DFT results

Formula	Symmetry	Theory	Remark	Magnetic moment per formula unit [μB]
Fe3CoPt2	P3m1	WC	another spin order may be lower	10.32
h-LuMnO3	P63cm, no. 185	r2SCANh	-	1.33
Cu3Mn4S8	Cm	r2SCAN	-	15.0
Cd8Be8O15Se	C2	r2SCANh	-	0.00
triclinic FeVO4	P-1	r2SCAN+U	-	0.00
Pd8AlGe2	Immm	r2SCAN	-	0.00
Ti2CrCN2	P-3m1	PBEsol	another spin order may be lower	2.22
Mg2Ni3O8	P2/m	r2SCAN+U	-	0.00
Cd3InAlO6	R3m	r2SCAN	-	0.00
YPb3	Pm-3m, no. 221	r2SCAN	-	0.00
ScMnInBi3	P4/mbm, no. 127	r2SCAN+rVV10	-	0.00
Pt3Si2	Cmcm, no. 63	r2SCAN	-	0.00
C2H12CuN8O8	C2/c, no. 15	r2SCAN+rVV10	-	1.00
Hf2Co21C6	Fm-3m, no. 225	PBE	another spin order may be lower	18.0
Zn2GeSiAs4	P2221, no. 17	HSE06	-	0.00
EuPdP	P63/mmc, no. 194	PBEsol	-	6.53
K3Sr2SbO6	C2/m, no. 12	r2SCAN	-	0.00
FePdPtAu5	Pmm2, no. 25	HISS	not the ground state	3.79
cubic La2MnCoO6	-	r2SCAN	-	6.00
orthorhombic CsMgH3	-	r2SCAN	-	0.00
Mn3AlAs3	Cmcm, no. 63	r2SCAN+rVV10	-	2.72
MnNi4Au	P-1, no. 2	PBEsol	not the ground state	0.00
Fe4N	P-43m, no. 215	LDA	another spin order may be lower	7.51
TiTaNb2C4	R-3m, no. 166	r2SCAN	-	0.00